First-principles data

compound  space group  functional  remark  result
C4H12Cl2CoN20  P4nc  HSE06  other calculations of this phase find no net moment  magnetic moment per formula unit 1.00 μB
magnesite (MgCO3)  -  r²SCAN  -  total spin moment per formula unit 0.00 μB
RhNbF8  No. 15  r²SCAN+rVV10  -  magnetic moment 0.00 μB per formula unit
KNi2CrO6  No. 162  r²SCAN+rVV10  the magnetic order is undecided  total spin moment per formula unit 3.0 μB